Q: What does r2SCAN give for Ni2ZrSi in Cmcm?
A: The ħω_p is 3.54 eV, the square root of the mean-square Fermi velocity is 3.25 ×10⁵ m/s, the product of electrical resistivity ρ and carrier mean free path λ is 13.8 ×10⁻¹⁶ Ω m², the minimum plasma frequency is 2.69 eV, the Drude plasma energy (maximum over directions) is 3.92 eV and the ρ0λ along the best axis is 11.4 ×10⁻¹⁶ Ω m².

Q: What does r2SCAN give for PdPtZn6 in Fmmm?
A: The ħω_p is 7.46 eV, the square root of the mean-square Fermi velocity is 10.6 ×10⁵ m/s, the product of electrical resistivity ρ and carrier mean free path λ is 9.86 ×10⁻¹⁶ Ω m², the minimum plasma frequency is 6.52 eV, the Drude plasma energy (maximum over directions) is 8.19 eV and the ρ0λ along the best axis is 8.64 ×10⁻¹⁶ Ω m².

Q: What does r2SCAN give for V2MoPd9 in P4/mmm?
A: The ħω_p is 3.16 eV, the square root of the mean-square Fermi velocity is 3.02 ×10⁵ m/s, the product of electrical resistivity ρ and carrier mean free path λ is 16.1 ×10⁻¹⁶ Ω m², the minimum plasma frequency is 3.13 eV, the Drude plasma energy (maximum over directions) is 3.18 eV and the ρ0λ along the best axis is 15.8 ×10⁻¹⁶ Ω m².

Q: What does r2SCAN give for Nb2Ru3Al in Cmmm?
A: The ħω_p is 3.67 eV, the square root of the mean-square Fermi velocity is 3.92 ×10⁵ m/s, the product of electrical resistivity ρ and carrier mean free path λ is 15.6 ×10⁻¹⁶ Ω m², the minimum plasma frequency is 1.87 eV, the Drude plasma energy (maximum over directions) is 4.60 eV and the ρ0λ along the best axis is 10.4 ×10⁻¹⁶ Ω m².

Q: What does r2SCAN give for L21 LaAg2In?
A: The ħω_p is 4.23 eV, the square root of the mean-square Fermi velocity is 6.59 ×10⁵ m/s and the product of electrical resistivity ρ and carrier mean free path λ is 18.9 ×10⁻¹⁶ Ω m².

Task: estimate the r2SCAN result for SrPt2Al9 in I41/amd.
Answer: ħω_p 3.47 eV, square root of the mean-square Fermi velocity 5.20 ×10⁵ m/s, product of electrical resistivity ρ and carrier mean free path λ 23.6 ×10⁻¹⁶ Ω m², minimum plasma frequency 2.24 eV, Drude plasma energy (maximum over directions) 5.11 eV and ρ0λ along the best axis 12.2 ×10⁻¹⁶ Ω m²

Task: estimate the r2SCAN result for YScAl3Si2 in Cm.
Answer: ħω_p 4.27 eV, square root of the mean-square Fermi velocity 6.64 ×10⁵ m/s, product of electrical resistivity ρ and carrier mean free path λ 19.0 ×10⁻¹⁶ Ω m², minimum plasma frequency 3.90 eV, Drude plasma energy (maximum over directions) 4.59 eV and ρ0λ along the best axis 17.2 ×10⁻¹⁶ Ω m²

Q: What does r2SCAN+rVV10 give for TlSb in C2/m?
A: The ħω_p is 4.04 eV, the square root of the mean-square Fermi velocity is 8.12 ×10⁵ m/s, the product of electrical resistivity ρ and carrier mean free path λ is 26.0 ×10⁻¹⁶ Ω m², the minimum plasma frequency is 3.02 eV, the Drude plasma energy (maximum over directions) is 4.54 eV and the ρ0λ along the best axis is 22.1 ×10⁻¹⁶ Ω m².

Q: What does r2SCAN+rVV10 give for La6Bi3AsTe2 in C2/m?
A: The ħω_p is 3.09 eV, the square root of the mean-square Fermi velocity is 5.78 ×10⁵ m/s, the product of electrical resistivity ρ and carrier mean free path λ is 31.0 ×10⁻¹⁶ Ω m², the minimum plasma frequency is 3.06 eV, the Drude plasma energy (maximum over directions) is 3.12 eV and the ρ0λ along the best axis is 30.0 ×10⁻¹⁶ Ω m².

Task: estimate the r2SCAN result for Rh5Cu2SiB2 in P4/mbm.
Answer: ħω_p 3.98 eV, square root of the mean-square Fermi velocity 4.29 ×10⁵ m/s, product of electrical resistivity ρ and carrier mean free path λ 14.3 ×10⁻¹⁶ Ω m², minimum plasma frequency 2.63 eV, Drude plasma energy (maximum over directions) 5.81 eV and ρ0λ along the best axis 7.04 ×10⁻¹⁶ Ω m²

Q: What does r2SCAN give for Fe3Ni6Al in P21/m?
A: The ħω_p is 4.52 eV, the square root of the mean-square Fermi velocity is 3.91 ×10⁵ m/s, the product of electrical resistivity ρ and carrier mean free path λ is 13.3 ×10⁻¹⁶ Ω m², the minimum plasma frequency is 4.24 eV, the Drude plasma energy (maximum over directions) is 4.72 eV and the ρ0λ along the best axis is 9.59 ×10⁻¹⁶ Ω m².

Task: estimate the r2SCAN result for Ba3Pd4Ge4 in Immm.
Answer: ħω_p 3.34 eV, square root of the mean-square Fermi velocity 4.52 ×10⁵ m/s, product of electrical resistivity ρ and carrier mean free path λ 21.0 ×10⁻¹⁶ Ω m², minimum plasma frequency 2.50 eV, Drude plasma energy (maximum over directions) 4.03 eV and ρ0λ along the best axis 14.8 ×10⁻¹⁶ Ω m²

Q: What does r2SCAN give for Ni6Zn2Ge in P-62m?
A: The ħω_p is 4.74 eV, the square root of the mean-square Fermi velocity is 3.67 ×10⁵ m/s, the product of electrical resistivity ρ and carrier mean free path λ is 9.00 ×10⁻¹⁶ Ω m², the minimum plasma frequency is 4.51 eV, the Drude plasma energy (maximum over directions) is 5.17 eV and the ρ0λ along the best axis is 6.50 ×10⁻¹⁶ Ω m².

Q: What does r2SCAN give for Ba2In4GaAl3 in P-4m2?
A: The ħω_p is 3.43 eV, the square root of the mean-square Fermi velocity is 7.43 ×10⁵ m/s, the product of electrical resistivity ρ and carrier mean free path λ is 33.6 ×10⁻¹⁶ Ω m², the minimum plasma frequency is 1.91 eV, the Drude plasma energy (maximum over directions) is 3.98 eV and the ρ0λ along the best axis is 25.6 ×10⁻¹⁶ Ω m².

Task: estimate the r2SCAN result for Ca2Cu4SnGe3 in P-4m2.
Answer: ħω_p 5.59 eV, square root of the mean-square Fermi velocity 7.85 ×10⁵ m/s, product of electrical resistivity ρ and carrier mean free path λ 12.7 ×10⁻¹⁶ Ω m², minimum plasma frequency 5.11 eV, Drude plasma energy (maximum over directions) 5.82 eV and ρ0λ along the best axis 11.6 ×10⁻¹⁶ Ω m²

Q: What does r2SCAN give for Mg14HfSn in Amm2?
A: The ħω_p is 4.18 eV, the square root of the mean-square Fermi velocity is 5.91 ×10⁵ m/s, the product of electrical resistivity ρ and carrier mean free path λ is 17.9 ×10⁻¹⁶ Ω m², the minimum plasma frequency is 3.71 eV, the Drude plasma energy (maximum over directions) is 4.44 eV and the ρ0λ along the best axis is 16.4 ×10⁻¹⁶ Ω m².